crystal; symmetry; functional; result
Hf2V2SiGe; Cmcm; DFT-r2SCAN; "unit cell volume 386.8 Å³; number of atoms in the cell 24"
Ti3VC4; Pm-3m; SevenNet-0 (machine-learned potential); "unit cell volume (Z = 1) 79.14 Å³; volume per atom 9.893 Å³"
AlBNP; R3m; PET-MAD-S 1.6 (machine-learned potential); "unit cell volume (hexagonal axes) 271.1 Å³; number of formula units Z 6"
BaAg2Se2; P63/mmc; r²SCAN+rVV10; "unit cell volume 262.0 Å³; number of atoms in the cell 10; volume per atom 26.20 Å³"
Y5As4S; Immm; DFT-r2SCAN; "unit cell volume 480.0 Å³; number of atoms in the cell 20"
KYSTe; R3m; vdW-DF-cx; "unit cell volume (hexagonal axes) 355.0 Å³; number of atoms in the cell 12"
LaSc2; R-3m; DFT-r2SCAN; unit cell volume (hexagonal axes, Z = 3) 253.5 Å³
Li2Zn3P2H2; P2_1; DFT-r2SCAN; unit cell volume (Z = 2) 262.6 Å³